{"formula": "CrMn2SnN", "sg": "P4/mmm, #123", "xc": "r²SCAN", "magnitude of the N quadrupole coupling constant [MHz]": 0.519, "highest nuclear quadrupole resonance frequency of nitrogen [MHz]": 0.390}
{"formula": "1T-vanadium(IV) sulfide", "sg": "P-3m1, #164", "xc": "r2SCAN+rVV10", "magnitude of the S quadrupole coupling constant [MHz]": 6.38, "highest nuclear quadrupole resonance frequency of sulfur [MHz]": 3.19}
{"formula": "Rb2Li2PuO4", "sg": "C2/m, #12", "xc": "r2SCAN+U", "magnitude of the Li quadrupole coupling constant [MHz]": 0.124, "highest nuclear quadrupole resonance frequency of lithium [MHz]": 0.062}
{"formula": "La2Ru2Si2B", "sg": "C2/m, #12", "xc": "r²SCAN", "magnitude of the Ru quadrupole coupling constant [MHz]": 24.7, "highest nuclear quadrupole resonance frequency of ruthenium [MHz]": 6.80, "EFG tensor eigenvalue Vzz for Si [×10²¹ V/m²]": 3.96, "quadrupole asymmetry parameter for silicon": 0.96, "EFG tensor eigenvalue Vzz for B [×10²¹ V/m²]": -1.89, "quadrupole asymmetry parameter for boron": 0.18}
{"formula": "CaRu4B4", "sg": "P42/n, #86", "xc": "r²SCAN", "magnitude of the Ru quadrupole coupling constant [MHz]": 129, "highest nuclear quadrupole resonance frequency of ruthenium [MHz]": 38.4, "EFG tensor eigenvalue Vzz for B [×10²¹ V/m²]": 1.44, "quadrupole asymmetry parameter for boron": 0.41, "magnitude of the B quadrupole coupling constant [MHz]": 1.41, "highest nuclear quadrupole resonance frequency of boron [MHz]": 0.724}
{"formula": "Sr2Pt3ZnSi4", "sg": "P-4m2, #115", "xc": "r²SCAN", "magnitude of the Zn quadrupole coupling constant [MHz]": 5.09, "highest nuclear quadrupole resonance frequency of zinc [MHz]": 1.53}
{"formula": "CsGdCoO3", "sg": "Cmcm", "xc": "r2SCAN+U", "magnitude of the Gd quadrupole coupling constant [MHz]": 656, "highest nuclear quadrupole resonance frequency of gadolinium [MHz]": 348, "EFG tensor eigenvalue Vzz for Co [×10²¹ V/m²]": 9.18, "quadrupole asymmetry parameter for cobalt": 0.49, "magnitude of the Co quadrupole coupling constant [MHz]": 93.3, "highest nuclear quadrupole resonance frequency of cobalt [MHz]": 19.5}
{"formula": "MgHf2In3", "sg": "Cmmm, #65", "xc": "r²SCAN", "magnitude of the Hf quadrupole coupling constant [MHz]": 808, "highest nuclear quadrupole resonance frequency of hafnium [MHz]": 172}
{"formula": "CsVO(PO4)", "sg": "P212121, #19", "xc": "r2SCAN+U", "magnitude of the V quadrupole coupling constant [MHz]": 10.1, "highest nuclear quadrupole resonance frequency of vanadium [MHz]": 2.17, "EFG tensor eigenvalue Vzz for P [×10²¹ V/m²]": 1.46, "quadrupole asymmetry parameter for phosphorus": 0.07}
{"formula": "La2MnAuC", "sg": "P4/mmm", "xc": "r²SCAN", "magnitude of the Mn quadrupole coupling constant [MHz]": 155, "highest nuclear quadrupole resonance frequency of manganese [MHz]": 46.6, "quadrupole asymmetry parameter for carbon": 0.00}
{"formula": "C14H30O22S2Zn", "sg": "P-1, #2", "xc": "r2SCAN+rVV10", "magnitude of the S quadrupole coupling constant [MHz]": 3.52, "highest nuclear quadrupole resonance frequency of sulfur [MHz]": 1.87}
{"formula": "SrMgPdCu", "sg": "R3m, #160", "xc": "r²SCAN", "magnitude of the Mg quadrupole coupling constant [MHz]": 12.7, "highest nuclear quadrupole resonance frequency of magnesium [MHz]": 3.81, "EFG tensor eigenvalue Vzz for Pd [×10²¹ V/m²]": 5.14, "quadrupole asymmetry parameter for palladium": 0.00, "magnitude of the Pd quadrupole coupling constant [MHz]": 82.0, "highest nuclear quadrupole resonance frequency of palladium [MHz]": 24.6}
{"formula": "CaMgCu2Si2", "sg": "P-3m1, #164", "xc": "r²SCAN", "magnitude of the Mg quadrupole coupling constant [MHz]": 2.15, "highest nuclear quadrupole resonance frequency of magnesium [MHz]": 0.645, "EFG tensor eigenvalue Vzz for Cu [×10²¹ V/m²]": 4.04, "quadrupole asymmetry parameter for copper": 0.00, "magnitude of the Cu quadrupole coupling constant [MHz]": 21.5, "highest nuclear quadrupole resonance frequency of copper [MHz]": 10.7}
{"formula": "Ca2Zn3Ga2", "sg": "C2/m", "xc": "r²SCAN", "magnitude of the Ga quadrupole coupling constant [MHz]": 25.6, "highest nuclear quadrupole resonance frequency of gallium [MHz]": 14.7}
{"formula": "Sc2Co5AlB2", "sg": "P4/mbm", "xc": "r²SCAN", "magnitude of the Al quadrupole coupling constant [MHz]": 3.89, "highest nuclear quadrupole resonance frequency of aluminum [MHz]": 1.17, "EFG tensor eigenvalue Vzz for B [×10²¹ V/m²]": 0.18, "quadrupole asymmetry parameter for boron": 0.35, "magnitude of the B quadrupole coupling constant [MHz]": 0.180, "highest nuclear quadrupole resonance frequency of boron [MHz]": 0.092}
{"formula": "NaLiTlF5", "sg": "C2/c, #15", "xc": "r²SCAN", "magnitude of the Li quadrupole coupling constant [MHz]": 0.047, "highest nuclear quadrupole resonance frequency of lithium [MHz]": 0.026, "EFG tensor eigenvalue Vzz for Tl [×10²¹ V/m²]": 14.0, "quadrupole asymmetry parameter for thallium": 0.90}
{"formula": "aluminum orthoarsenate (AlAsO4)", "sg": "I-4, #82", "xc": "r²SCAN", "magnitude of the As quadrupole coupling constant [MHz]": 2.13, "highest nuclear quadrupole resonance frequency of arsenic [MHz]": 1.06, "EFG tensor eigenvalue Vzz for O [×10²¹ V/m²]": 13.3, "quadrupole asymmetry parameter for oxygen": 0.18, "magnitude of the O quadrupole coupling constant [MHz]": 8.22, "highest nuclear quadrupole resonance frequency of oxygen [MHz]": 2.45}
{"formula": "ScAuAl", "sg": "Pnma, #62", "xc": "r²SCAN", "magnitude of the Al quadrupole coupling constant [MHz]": 7.53, "highest nuclear quadrupole resonance frequency of aluminum [MHz]": 2.26}
{"formula": "Rb2MgBrCl3", "sg": "Immm, #71", "xc": "r2SCAN+rVV10", "magnitude of the Mg quadrupole coupling constant [MHz]": 2.82, "highest nuclear quadrupole resonance frequency of magnesium [MHz]": 0.776, "EFG tensor eigenvalue Vzz for Br [×10²¹ V/m²]": 15.1, "quadrupole asymmetry parameter for bromine": 0.09, "magnitude of the Br quadrupole coupling constant [MHz]": 112, "highest nuclear quadrupole resonance frequency of bromine [MHz]": 56.3}
{"formula": "YFe2B2C", "sg": "I4/mmm, #139", "xc": "r²SCAN", "magnitude of the B quadrupole coupling constant [MHz]": 1.49, "highest nuclear quadrupole resonance frequency of boron [MHz]": 0.747, "EFG tensor eigenvalue Vzz for C [×10²¹ V/m²]": -2.50, "quadrupole asymmetry parameter for carbon": 0.00}
{"formula": "BaRh2Zn", "sg": "R3m, #160", "xc": "r²SCAN", "magnitude of the Zn quadrupole coupling constant [MHz]": 32.4, "highest nuclear quadrupole resonance frequency of zinc [MHz]": 9.72}
{"formula": "ZrBi", "sg": "P4/nmm, #129", "xc": "r2SCAN+rVV10", "magnitude of the Bi quadrupole coupling constant [MHz]": 0.616, "highest nuclear quadrupole resonance frequency of bismuth [MHz]": 0.103}
{"formula": "LiBaAlBi2", "sg": "I-4m2, #119", "xc": "r2SCAN+rVV10", "magnitude of the Ba quadrupole coupling constant [MHz]": 2.66, "highest nuclear quadrupole resonance frequency of barium [MHz]": 1.33, "EFG tensor eigenvalue Vzz for Al [×10²¹ V/m²]": 0.39, "quadrupole asymmetry parameter for aluminum": 0.00, "magnitude of the Al quadrupole coupling constant [MHz]": 1.37, "highest nuclear quadrupole resonance frequency of aluminum [MHz]": 0.411}
{"formula": "ScIrPtIn", "sg": "I-4m2", "xc": "r²SCAN", "magnitude of the In quadrupole coupling constant [MHz]": 9.78, "highest nuclear quadrupole resonance frequency of indium [MHz]": 1.63}
{"formula": "Tb2Pd2In", "sg": "P4/mbm, #127", "xc": "r²SCAN", "magnitude of the In quadrupole coupling constant [MHz]": 160, "highest nuclear quadrupole resonance frequency of indium [MHz]": 26.6}
{"formula": "LaPt2Al4Si", "sg": "P4/nmm, #129", "xc": "r²SCAN", "magnitude of the Al quadrupole coupling constant [MHz]": 7.18, "highest nuclear quadrupole resonance frequency of aluminum [MHz]": 2.09, "EFG tensor eigenvalue Vzz for Si [×10²¹ V/m²]": -1.45, "quadrupole asymmetry parameter for silicon": 0.00}
{"formula": "CaAuZn2Sn", "sg": "I4mm, #107", "xc": "r²SCAN", "magnitude of the Zn quadrupole coupling constant [MHz]": 2.72, "highest nuclear quadrupole resonance frequency of zinc [MHz]": 0.753, "EFG tensor eigenvalue Vzz for Sn [×10²¹ V/m²]": 5.06, "quadrupole asymmetry parameter for tin": 0.00}
{"formula": "β1-K2ThF6", "xc": "r²SCAN", "magnitude of the Th quadrupole coupling constant [MHz]": 522, "highest nuclear quadrupole resonance frequency of thorium [MHz]": 156}
{"formula": "Ca2PdPt2", "sg": "C2/c, #15", "xc": "r²SCAN", "magnitude of the Pd quadrupole coupling constant [MHz]": 109, "highest nuclear quadrupole resonance frequency of palladium [MHz]": 31.9}
{"formula": "Cu2ZnAsS4", "sg": "I-42m, #121", "xc": "r²SCAN", "magnitude of the Zn quadrupole coupling constant [MHz]": 0.871, "highest nuclear quadrupole resonance frequency of zinc [MHz]": 0.261, "EFG tensor eigenvalue Vzz for As [×10²¹ V/m²]": 1.89, "quadrupole asymmetry parameter for arsenic": 0.00, "magnitude of the As quadrupole coupling constant [MHz]": 14.2, "highest nuclear quadrupole resonance frequency of arsenic [MHz]": 7.10}
{"formula": "Ca2Pd4GaGe3", "sg": "P-4m2, #115", "xc": "r²SCAN", "magnitude of the Ga quadrupole coupling constant [MHz]": 17.8, "highest nuclear quadrupole resonance frequency of gallium [MHz]": 8.88}
{"formula": "C6H4KN3O3S", "sg": "P212121, #19", "xc": "r2SCAN+rVV10", "magnitude of the S quadrupole coupling constant [MHz]": 0.584, "highest nuclear quadrupole resonance frequency of sulfur [MHz]": 0.303}